Simulation summary

Within r²SCAN+rVV10 with HSE06 band edges, a bilayer with HfS3 on top of GeH (remark: unreliable, as it has next to no gap) is found to have an electron barrier from the lower sheet into the upper of -1.467 eV.